CaRh₂Si₂ (No. 139) (element: Ca) was studied in r²SCAN+rVV10, where its electric field gradient Vzz at the Ca site equals -2.04 10²¹ V/m², its field-gradient asymmetry (Vxx − Vyy)/Vzz at the Ca nucleus equals 0.00, its ⁴³Ca quadrupolar coupling constant equals 2.01 MHz and its highest ⁴³Ca NQR frequency equals 0.43 MHz.